Computed values

r2SCAN meta-GGA run on SrPdIn₄ (Cmcm, no. 63) finished: CIE L* = 87, CIE a* = 1, CIE b* = 4, CIELAB chroma = 4
r2SCAN+rVV10 with HSE06 band edges run on P4/nmm SnO(001) on Fm-3m NaCl(100), fit 2 finished: valence-band offset (SnO minus NaCl) = 3.32 eV, conduction-band offset (SnO minus NaCl) = -3.12 eV
r2SCAN meta-GGA run on UVSe₃ (Pnma, no. 62), evaluated at temperature T = 600 K finished: cubic anharmonic force as a percentage of the harmonic force at classical thermal displacements = 25, four-phonon scattering as a percentage of all scattering of heat-carrying phonons = 25, off-diagonal contribution to lattice thermal conductivity in percent = 22
r2SCAN meta-GGA run on AgMnIO₆ (P312, no. 149) finished: net spin moment = 0.00 μB/atom
r2SCAN+rVV10 run on Rb4AgAuSb2 (C2/m) finished: electric field gradient Vzz at Rb = -2.06 ×10²¹ V/m², electric field gradient asymmetry η at the rubidium nucleus = 0.24, absolute value of eQV_zz/h at the rubidium nucleus = 6.65 MHz, highest Rb NQR frequency = 3.36 MHz, electric field gradient Vzz at Ag = -20.4 ×10²¹ V/m², electric field gradient asymmetry η at the silver nucleus = 0.06
r2SCAN+U run on Mn₇(PO₄)₆ (P1̄, no. 2) finished: energy above the convex hull = 5 meV atom⁻¹, D_calc = 3.69 g/cm^3
HSE06 hybrid DFT run on Hg₂CdGeF₆ (C2/m, no. 12) finished: calculated minimum vertical gap between the valence and conduction bands = 3.34 eV, calculated band-gap energy (incl. SOC) = 3.16 eV, calculated direct gap Eg,dir with spin-orbit coupling included = 3.30 eV
MGGAC run on MoIr₂Co (Ama2, no. 40) finished: electronic density of states near the Fermi level (within about 0.4 eV) = 0.821 states/eV per atom
r2SCAN+rVV10 and r2SCAN run on 2H-SnS₂ finished: phonon frequency ω of the mode with the highest Raman intensity = 318 cm^-1, percent of the area under the Raman spectrum due to the strongest band = 99, Raman efficiency dS/dΩ of the most intense line = 6500 ×10⁻⁹ per cm per sr, total Raman scattering efficiency = 6500 ×10⁻⁹ per cm per sr, directionally averaged high-frequency permittivity = 6.72 [experiment: electronic permittivity 5.7 (along c, infrared reflectivity)]
AM05 run on CaCl2-type CaBr2 (Pnnm) finished: calculated minimum vertical gap between the valence and conduction bands = 4.56 eV
HSE06+SOC run on tetradymite (Bi₂Te₂S) finished: thermoelectric power of the undoped crystal at room temperature = -184 uV/K
r2SCAN meta-GGA run on Li₄Ba₂SrP₄ (Immm, no. 71) finished: ΔHf = -1.06 eV/atom